DFT results

At the DFT-r2SCAN level, AlNi2Li in I4/mmm shows a cell volume of 89.04 Å³ and a number of formula units Z of 2.
According to DFT-r2SCAN, NaCsSe in P-6m2 has a unit-cell volume of 108.3 Å³ and a number of atoms in the cell of 3.
At the SevenNet-0 (machine-learned potential) level, MnVPb3O8 in R3m shows a unit cell volume (hexagonal axes) of 594.8 Å³ and a number of formula units Z of 3.
According to Stillinger-Weber (force field), CdHgZn6Te8 in P3m1 has a cell volume of 474.5 Å³, a number of formula units Z of 1 and a volume per atom of 29.66 Å³.
At the HSE06+D3 level, Sb2SSe2 in R3m shows a conventional cell volume (hexagonal axes) of 392.4 Å³, a number of formula units Z of 3 and a volume per atom of 26.16 Å³.
According to DFT-PBEsol, cadmium metastannate (CdSnO3) in C2/m has a unit cell volume of 272.6 Å³ and a number of atoms in the cell of 20.
According to PET-MAD-S 1.6 (machine-learned potential), rutile-type tungsten dioxide has a unit cell volume (Z = 2) of 66.01 Å³.
According to MACE-MPA-0+D3(BJ) (machine-learned potential), BiLaNa2TeS3 in Pm has a cell volume (8 atoms) of 207.9 Å³.
At the DFT-r2SCAN level, SrNa2SiS4 in I-42m shows a cell volume V of 373.9 Å³ and a number of atoms in the cell of 16.
At the DFT-PBE level, layered LiTiO2 in R-3m shows a cell volume V (hexagonal axes, 12 atoms) of 110.8 Å³.
According to DFT-PBEsol, BiAg3Se4 in Pc has a unit cell volume of 434.0 Å³ and a number of atoms in the cell of 16.
According to r2SCAN+rVV10, BiAl3O6 in P-1 has a conventional cell volume (Z = 2) of 246.8 Å³.
According to SCAN+rVV10, Ag3CuS2 in R-3m has a unit cell volume (hexagonal axes) of 423.0 Å³, a number of atoms in the cell of 18 and a volume per atom of 23.50 Å³.
At the r2SCAN+rVV10 level, FeNbBr8 in Cmcm shows a unit cell volume of 1250 Å³ and a number of atoms in the cell of 40.
According to PET-OMat-S (machine-learned potential), Sn6CuSb2 in P-62m has a conventional cell volume of 240.9 Å³ and a number of atoms in the cell of 9.
According to DFT-r2SCAN, Co2ZnS4 in Fd-3m has a unit-cell volume (56 atoms) of 879.8 Å³.